## CsScC6Te2 in P21/m, no. 11
r2SCAN+rVV10 results
total magnetic moment: 0.00 μB/formula unit

## TcN2 in P21/c, no. 14
DFT (r2SCAN) results
total magnetic moment: 0.00 μB/formula unit

## Cr3Si-type Nb3Si
DFT (LDA) results
total magnetic moment: 0.00 μB/formula unit

## Cs2NaFeF6 in Fm-3m, no. 225
DFT (r2SCAN) results
remark: other calculations of this phase find no net moment
total magnetic moment: 5.0 μB/formula unit

## NiSb2F12 in P-1, no. 2
DFT (LDA) results
remark: other calculations of this phase find no net moment
total magnetic moment: 2.00 μB/formula unit

## WMo3Si8 in P4/mmm, no. 123
DFT (r2SCAN) results
total magnetic moment: 0.00 μB/formula unit

## CsKGa2O(BO3)2 in P-31c, no. 163
DFT (r2SCAN) results
total magnetic moment: 0.00 μB/formula unit

## Mn2CrSe4 in P-1, no. 2
DFT (r2SCAN) results
total magnetic moment: 0.00 μB/formula unit

## Mo2Co3Ir3 in Pm, no. 6
DFT (r2SCAN) results
total magnetic moment: 0.00 μB/formula unit

## CrGa2O4 in P-3m1
DFT (PBEsol) results
remark: another spin order may be lower
total magnetic moment: 3.51 μB/formula unit

## MgZnTeSe in R3m, no. 160
r2SCAN+rVV10 results
total magnetic moment: 0.00 μB/formula unit

## pyrite-type PbO2
vdW-DF-cx results
total magnetic moment: 0.00 μB/formula unit

## CuMg30AlO32 in P4/mmm, no. 123
hybrid DFT (HSE06) results
total magnetic moment: 0.00 μB/formula unit

## Mg2In6Bi in P-31m
DFT (PBE) results
total magnetic moment: 0.00 μB/formula unit

## Nb2W3Co4 in P-3m1, no. 164
DFT (r2SCAN) results
remark: another spin order may be lower
total magnetic moment: 8.11 μB/formula unit

## Hf2TiMoSi2 in P21/m, no. 11
DFT (LDA) results
total magnetic moment: 0.00 μB/formula unit

## CsK6Lu7Hf5O24 in P-1, no. 2
DFT (r2SCAN) results
total magnetic moment: 0.00 μB/formula unit

## Sn2GeAs4 in P1, no. 1
r2SCAN+rVV10 results
total magnetic moment: 0.00 μB/formula unit

## Nb2O5 in Cm, no. 8
DFT (PBEsol) results
total magnetic moment: 0.00 μB/formula unit

## CuInGe2P4 in I-42m
DFT (r2SCAN) results
total magnetic moment: 0.00 μB/formula unit

## Cs2CdPdBr6 in Fm-3m, no. 225
r2SCAN+rVV10 results
total magnetic moment: 0.00 μB/formula unit

## VWSe4 in P-6m2, no. 187
DFT (PBE) results
total magnetic moment: 0.89 μB/formula unit

## ScGaO2 in P-3m1, no. 164
DFT (r2SCAN) results
total magnetic moment: 0.00 μB/formula unit

## LiBiZrF8 in I-4
PBE0 results
total magnetic moment: 0.00 μB/formula unit